Simulation summary

formula  space group  system  measured  theory  remark  result
HfGe2  Cmcm  -  -  r²SCAN  -  lowest zone-centre optic mode frequency (negative when imaginary) 77.43 cm⁻¹
Au13Cu3  Amm2  -  -  HISS  -  mean density of states in a window of roughly ±0.4 eV centred on EF 0.227 states/eV per atom
Hg3ZrSe2Br6(001) surface  P21/c  d_slab = 13.5 Å  -  PBEsol  -  specific surface energy 0.25 J/m2
In4SnO8  C2/m  -  -  PBEsol  -  calculated smallest direct gap 1.246 eV
InGa5As3Sb3  P3m1  -  -  r²SCAN  -  lowest zone-centre optic mode frequency (negative when imaginary) 31.99 cm⁻¹
ordered Li3Sb0.5As0.5  P4/mmm  (1,1) superlattice  -  PET-OMAD-S (machine-learned potential)  -  ΔHf -0.67 eV/atom
brucite magnesium hydroxide  -  -  bulk modulus 42 GPa (brucite)  vdW-DF-cx  -  bulk modulus B0 52 GPa
Cs2PbNb6Br18  R-3  -  -  r²SCAN+rVV10  -  mean energy of the filled niobium 4d states measured from the valence band edge -2.76 eV; n(Br 4p) per atom summed over filled states 5.3; mean energy of the filled bromine 4p states measured from the valence band edge -3.52 eV
Sc6NbAl3  P21/m  -  -  r²SCAN  -  atomic volume 20.7 Å³ per atom
Cu4TiS4  I-42m  -  -  r²SCAN  -  specific isochoric heat capacity cv at T = 298 K 0.471 J/g·K
Ca2CrNbO6  I4/m  -  -  r²SCAN+U  -  spacing between the uppermost valence band and the next one of like spin 0.27 eV
calcium metasilicate-walstromite  -  La_Ca defect, 2i site, fractional coordinates 0.41, 0.77, 0.35, growth regime where this defect forms most readily  -  r²SCAN with HSE06 band edges  further charges may be stable  formation energy ΔEf with the Fermi level at the center of the bandgap -0.69 eV
Ti11Ni4Zn9  Cmmm  -  -  r²SCAN  -  EFG tensor eigenvalue Vzz for Ni 4.09 ×10²¹ V/m²; EFG asymmetry (Ni) 0.17; absolute value of eQV_zz/h at the nickel nucleus 16.0 MHz; highest Ni NQR frequency 8.06 MHz
Ca2PdPtH8  C2/m  -  -  r²SCAN  -  ΔHf -0.48 eV/atom
F-43m GaSb(100) on I-42d CuInTe2(001), fit 2  -  -  -  r²SCAN+rVV10 with HSE06 band edges  not checked against measurements  valence band discontinuity ΔEv (positive if higher in GaSb) 0.10 eV; conduction band discontinuity ΔEc (positive if higher in GaSb) -0.11 eV
ordered Hf0.5Zr0.5O2(100) surface  P21/c  top layer O, then Zr, from the bulk band edges  -  r²SCAN  -  surface EA 2.56 eV
zinc-blende SiGe  F-43m  As on Si's site next to Sb on Si's site, an ordered alloy  -  HSE06  -  binding energy of the complex (As_Si (q = +1) + Sb_Si (q = +1) ⇌ (As_Si–Sb_Si) (q = +2), > 0 is attractive) -0.29 eV; binding energy of the complex (As_Si (q = +1) + Sb_Si (q = +1) + e⁻ ⇌ (As_Si–Sb_Si) (q = +1), > 0 is attractive) -0.11 eV
Pt6AgSb  Fm-3m  -  -  r²SCAN  -  NN Pt–Ag separation 2.83 Å; NN Pt–Sb separation 2.83 Å
Cs2Ac2NpS6  C2/m  -  -  r²SCAN+rVV10  -  m*h,b 3.4 m_e; valence-band hole effective mass at an angle of 3° to a 5.2 m_e; hole effective mass mh* at 3° from the (001) normal 37 m_e
Ba2CaPt  Pnna  -  -  r²SCAN  -  ΔHf -0.58 eV/atom
TaSiAs  P4/nmm  (001) surface, ending in As over Ta  -  r²SCAN  -  specific surface energy 0.93 J/m2
B-niobium pentoxide  C2/c  Si_Nb defect  -  r²SCAN with HSE06 band edges  -  zero-phonon line for electron capture in charge state 0 2.82 eV; Franck-Condon shift dFC for capture of an electron by a center of charge 0 0.85 eV; average phonon energy for electron capture in charge state 0 63 meV; luminescence band maximum for radiative capture of an electron by the defect with charge 0 1.97 eV
Pd2NiPtSi2  P-4m2  (1,1) superlattice  -  HSE06  -  mean density of states in a window of roughly ±0.4 eV centred on EF 0.130 states/eV per atom
CoV/HfSiO4 stack  -  -  -  r²SCAN with HSE06 band edges  a learned potential made the glass; doubtful  EF − Ev at the interface 4.625 eV
Sc2Ni2Al  C2/c  -  -  r²SCAN  -  absolute value of eQV_zz/h at the nickel nucleus 16.8 MHz; highest Ni NQR frequency 8.45 MHz; EFG tensor eigenvalue Vzz for Al -1.73 ×10²¹ V/m²; EFG asymmetry (Al) 0.52; absolute value of eQV_zz/h at the aluminum nucleus 6.14 MHz; highest Al NQR frequency 1.76 MHz
Ba3BiO  Pm-3m  -  -  r²SCAN  -  room-temperature resistivity 42.0 uOhm cm
cesium tetrachlorogallate  Pnma  -  -  r²SCAN+rVV10  -  absolute value of eQV_zz/h at the gallium nucleus 3.91 MHz; highest Ga NQR frequency 2.07 MHz
CaLaRh4In2  P-6m2  (11-20) surface, 9.1 Å film  -  HSE06  doubtful: it includes the strain energy of another functional's geometry  specific surface energy 1.14 J/m2
Cu2HgSiSeTe3  Cm  -1.2% uniaxial strain parallel to [100]  -  r²SCAN  -  lowest zone-centre optic mode frequency (negative when imaginary) 33.01 cm⁻¹
Ba2Mg  P4/mmm  -  -  r²SCAN  -  unscreened Drude plasma frequency ħω_p 2.55 eV; smallest principal Drude plasma energy ħω_p 1.85 eV; position of the lowest plasmon resonance 7.17 eV; localised surface plasmon Q factor (−ε1/ε2) for 633 nm light 0.30; solar absorptivity of the opaque material 43 %; T_vis of a 10 nm film 42 %
Ir2TiAl  I4/mmm  -  -  r²SCAN  -  modulus of elasticity in shear 132 GPa; Young's modulus E 338 GPa; Poisson's ratio ν 0.28; crystal density 13.4 g cm⁻³; bulk modulus 251 GPa; universal anisotropy index (5G_V/GR + KV/KR − 6) 0.25
Rb2Zn3(SeO3)4  P21/c  at the r2SCAN geometry  -  r²SCAN0  -  calculated E_gap 6.63 eV